First-principles data

Formula & Space group & Theory & Result \\
\hline
monoclinic LiSO$_3$Cl & C2/m, no. 12 & r2SCAN+rVV10 & constant-volume heat capacity at 50 K 31.2 J/(mol K); constant-volume heat capacity at 100 K 52.2 J/(mol K); constant-volume heat capacity at 200 K 84.0 J/(mol K); constant-volume heat capacity at 298 K 103.8 J/(mol K); constant-volume heat capacity at 600 K 130.2 J/(mol K); constant-volume heat capacity at 1000 K 141.6 J/(mol K) \\
CoIn2 & P4/mmm & PBEsol & S_298.15 115.77 J/(mol K) \\
monoclinic SrMnN$_2$ & P2$_1$/c, no. 14 & r2SCAN & constant-volume heat capacity at 50 K 17.6 J/(mol K); constant-volume heat capacity at 100 K 39.2 J/(mol K); constant-volume heat capacity at 200 K 65.6 J/(mol K); constant-volume heat capacity at 298 K 79.6 J/(mol K); constant-volume heat capacity at 600 K 93.6 J/(mol K); constant-volume heat capacity at 1000 K 97.2 J/(mol K) \\
tetragonal Pd$_5$AlSb & P4/mmm, no. 123 & r2SCAN & energy above hull (E$_{hull}$) 78 meV/atom; cohesive energy 4.33 eV/atom; D(E$_F$) 0.26 per eV per atom; Sommerfeld parameter γ from the bare DOS at E$_F$ 4.34 mJ/(mol K²); mass density 10.02 g/cm3; E$_{form}$ (SOC) -0.515 eV/atom \\